Computed values

compound  symmetry  theory  result
NaV2O4  Pmmn  r²SCAN+U shifted to the HSE06 gap  computed absorption onset relative to the band gap 0.04 eV; energy at which direct absorption first reaches 10 per micrometre 1.88 eV; coefficient of direct absorption for 589 nm light 21 per μm; ideal solar conversion efficiency of a 0.5 micron thick PV cell without phonon-assisted absorption 31.1 %
CaCuScSeS2  Cmcm  r²SCAN shifted to the HSE06 gap  computed absorption onset relative to the band gap 0.22 eV; energy at which direct absorption first reaches 10 per micrometre 2.99 eV; coefficient of direct absorption for 589 nm light 0.96 per μm; ideal solar conversion efficiency of a 0.5 micron thick PV cell without phonon-assisted absorption 17.6 %
CsGaNpBr6  P312  r²SCAN+rVV10 shifted to the HSE06 gap  computed absorption onset relative to the band gap 0.06 eV; energy at which direct absorption first reaches 10 per micrometre 2.08 eV; ideal solar conversion efficiency of a 0.5 micron thick PV cell without phonon-assisted absorption 12.2 %
RaCaMgAs2  Cmc21  r²SCAN+rVV10 shifted to the HSE06 gap  computed absorption onset relative to the band gap 0.48 eV; energy at which direct absorption first reaches 10 per micrometre 2.41 eV; coefficient of direct absorption for 589 nm light 2.7 per μm; ideal solar conversion efficiency of a 0.5 micron thick PV cell without phonon-assisted absorption 21.0 %